[r2SCAN+rVV10] Ba2LaPaS6 (P2_1/c, no. 14): La quadrupolar coupling constant C_Q (absolute value) = 8.91 MHz, highest NQR transition frequency for La = 1.75 MHz, principal EFG component V_zz at the Pa site = -3.54 ×10²¹ V/m², η of the EFG at Pa = 0.98
[r2SCAN] Y2Ru3Cu (R-3m, no. 166), +1.2% (0001) biaxial strain: strain perpendicular to the (0001) plane = -1.072 %
[r2SCAN+rVV10] Mn5PtAs2 (P2_1/c, no. 14): cell volume per atom = 16.2 Å³/atom
[r2SCAN+rVV10] CrRuTe3 (Pm, no. 6): ρ = 7.68 g/cm3, E_hull (compound itself excluded from the hull) = 60 meV atom⁻¹, cohesion energy = 3.95 eV atom⁻¹, DOS(E_F) = 0.23 per eV per atom